Q: What does r2SCAN with HSE06 band edges give for a bismuth atom occupying a gallium lattice site in monoclinic Ga<sub>2</sub>O<sub>3</sub> (4i position, fractional coordinates 0.34, 0, 0.19) (remark: further charges may be stable)?
A: The zero phonon line (hole capture at charge 0) is 2.11 eV, the relaxation energy (hole capture at charge 0) is 0.87 eV, the mean phonon energy (hole capture at charge 0) is 65 meV, the lower bound on the Huang Rhys factor (hole capture at charge 0) is 13.4, the classical barrier to nonradiative capture (hole capture at charge 0) is 0.44 eV and the emission peak if radiative (hole capture at charge 0) is 1.24 eV.

Q: What does LDA give for C16H20Te2 [P-1]?
A: The hole mass (harmonic mean over directions) is 3.217 m_e.

Task: estimate the r2SCAN+rVV10 result for Cs<sub>2</sub>LiTiSb<sub>2</sub> [No. 72].
Answer: nearest neighbours (Ti–Sb) 2.76 Å, nearest neighbours (Li–Sb) 2.94 Å and nearest neighbours (Cs–Sb) 3.81 Å

Q: What does r2SCAN give for Ag3Zn3Al2 [C2/m]?
A: The elastic constant (C44) is 20.6 GPa, the elastic constant (C55) is 28.6 GPa, the elastic constant (C66) is 46.3 GPa, the elastic constant (C15) is 6.1 GPa, the elastic constant (C25) is 6.1 GPa and the elastic constant (C35) is 22.7 GPa.

Q: What does r2SCAN give for Y3AgIn3Ge2 [P-62m]?
A: The interband ε2 (0.5 eV) is 30, the interband ε2 (0.75 eV) is 51, the interband ε2 (1 eV) is 38, the interband ε2 (1.25 eV) is 34, the interband ε2 (1.5 eV) is 27 and the interband ε2 (2 eV) is 23.

Task: estimate the r2SCAN+rVV10 result for C<sub>14</sub>H<sub>10</sub>CoN<sub>8</sub>O<sub>2</sub> [No. 12].
Answer: mean field temperature 8.9 K, Curie Weiss temperature -8.9 K, magnon bandwidth 1.5 meV and fastest magnon speed 1.7 km/s

Task: estimate the r2SCAN+rVV10 result for the HfSiO<sub>4</sub>(101) (zircon structure)/W(110) interface.
Answer: spacing 2.20 Å

Q: What does PBEsol give for Hg<sub>2</sub>Mg<sub>3</sub>S<sub>4</sub>Se [No. 160]?
A: The elastic constant C33 is 81.31 GPa, the elastic constant C44 is 14.55 GPa, the Poisson's ratio (Hill average) is 0.370, the longitudinal speed of sound in a polycrystal is 4.069 km/s, the transverse speed of sound in a polycrystal is 1.849 km/s and the elastic Debye temperature is 214.2 K.

Task: estimate the r2SCAN+rVV10 result for C32H32N2O2 [P-1].
Answer: electron density of states mass 4.6 m_e, effective density of conduction states at 300 K 2.5e+20 per cm³, distance to the next conduction band 0.56 eV, hole mass 0.85 m_e, hole density of states mass 1.8 m_e and effective density of valence states at 300 K 6.2e+19 per cm³

Task: estimate the r2SCAN result for Ca5(HAsO4)2(AsO4)2·4H2O [C2/c].
Answer: electron density of states mass 0.51 m_e, effective density of conduction states at 300 K 9.1e+18 per cm³, distance to the next conduction band 1.20 eV, hole mass 19 m_e, hole density of states mass 16 m_e and effective density of valence states at 300 K 1.6e+21 per cm³

Q: What does r2SCAN give for SrIrIn<sub>6</sub> [No. 51]?
A: The elastic constant (C11) is 91.7 GPa, the elastic constant (C12) is 45.4 GPa, the elastic constant (C13) is 43.0 GPa, the elastic constant (C22) is 95.8 GPa, the elastic constant (C23) is 40.0 GPa and the elastic constant (C33) is 110 GPa.

Task: estimate the r2SCAN+rVV10 with HSE06 band edges result for a fluorine atom occupying a sulfur lattice site in Rb<sub>2</sub>AgNbS<sub>4</sub> [No. 70] (under the most favorable growth conditions for the defect).
Answer: formation energy with Fermi level at valence band top (charge +1) 0.13 eV, formation energy with Fermi level at valence band top (charge 0) 1.90 eV and formation energy with Fermi level at valence band top (charge -1) 4.56 eV

Task: estimate the r2SCAN+rVV10 result for Ba<sub>2</sub>CaYSe<sub>4</sub> [No. 10].
Answer: interband ε2 (3 eV) 0.18 and interband ε2 (5 eV) 5.4

Q: What does PBEsol give for RhTi3 [Pm-3m]?
A: The lowest optical phonon at the zone centre (negative if imaginary) is 59.62 cm⁻¹.

Task: estimate the PBEsol+D3(BJ) result for MgHg3Te4 [P-4m2].
Answer: lowest optical phonon at the zone centre (negative if imaginary) 14.99 cm⁻¹

Q: What does r2SCAN give for Pd15CuBeBi7 [P1] (remark: metallic, and in good metals electrons carry most of the heat)?
A: The Debye mean of the sound speeds is 1.49 km/s, the highest sound speed in any direction is 3.97 km/s, the lowest sound speed in any direction is 0.97 km/s, the acoustic impedance of a polycrystal is 41.4 MRayl and the least lattice thermal conductivity at 300 K by Cahill's model is 0.47 W/(m K).